First-principles data

tetragonal SnGe2Si (I-42d), 600 K | DFT (r2SCAN) | lattice thermal conductivity κ_L in the a direction 14 W/m-K | lattice thermal conductivity κ_l in the b direction 14 W/m-K | κ_L,c 12 W/m-K
cubic Sc3Ir4Al8 (Fm-3m) | DFT (r2SCAN) | DOS at E_F 0.47 per eV per atom
KPbMnBr5 (C2/c) | r2SCAN+U+rVV10 shifted to the HSE06 gap | energy at which direct absorption first reaches 1 per micrometre 4.24 eV | theoretical absorption onset relative to the band gap 0.11 eV | energy at which direct absorption first reaches 10 per micrometre 4.47 eV | direct-transition absorption coefficient α(589 nm) 0.00 per μm | ideal solar cell efficiency for a 0.5 μm thick absorber with direct absorption only 0.0 %
Rb2CdU2Se6 (C2/m) | r2SCAN+rVV10 | U atomic magnetic moment μ(U) 2.04 μ_B
(100)-oriented γ-C2S surface, Ca termination above 2 O, from the bulk band edges | DFT (r2SCAN) | conduction band minimum below the vacuum level -0.04 eV
SnGe12Si3 (P3m1), -1.5% biaxial strain in the (0001) plane | DFT (PBEsol) | lowest optical phonon frequency at Γ (imaginary shown as negative) 30.42 cm⁻¹
RbPdCr2O8 (P-3) | hybrid DFT (HSE06) | size of the largest magnetic moment inside any palladium atomic sphere 0.54 μ_B
triclinic BeCu2SnSeS3 (P1) | SevenNet-0 (machine-learned potential) | VRH shear modulus G 24.64 GPa | Young's modulus (Voigt–Reuss–Hill average) 66.18 GPa | frequency of the highest optical mode at Γ in the computed cell 513.0 cm⁻¹ | ΔE_mix vs. I-4 BeCu2SnSe4 and I-4 BeCu2SnS4 6.420 meV/atom | Poisson's ratio (Voigt–Reuss–Hill average) 0.343 | longitudinal wave speed c_L in a polycrystal 4.745 km s⁻¹
rhombohedral In3Al2AsSb4 (R3m), pressure: 2 GPa | PET-MAD-S 1.6+D3(BJ) (machine-learned potential) | lowest optical phonon frequency at Γ (imaginary shown as negative) 23.17 cm⁻¹
PMCA copper zinc tin sulfide, neutral missing Sn atom, pure-element reservoirs, 32-atom supercell | BLYP | ΔE_f 3.02 eV
příbramite (CuSbSe2) (Pnma) | DFT (r2SCAN) | theoretical density 5.92 g/cc | energy above the convex hull of competing phases -11 meV/atom | crystal binding energy relative to isolated atoms 3.12 eV per atom
Ba7LaRh3 (R3m) | r2SCAN+rVV10 | first-neighbor distance r(La–Rh) 2.72 Å | first-neighbor distance r(Ba–Rh) 3.06 Å